Computed values

We ran PBE on Fe3Co3Ni4 in P4mm (remark: another spin order may be lower) and found that its net moment per formula unit is 15.47 μB.
When CoNiAl2 in P4/mmm is calculated with optB86b-vdW, the net moment per formula unit is 0.53 μB.